Calculations on Hf(TeO3)2 (P21/c) with r2SCAN+rVV10 yield a bulk modulus of 71 GPa.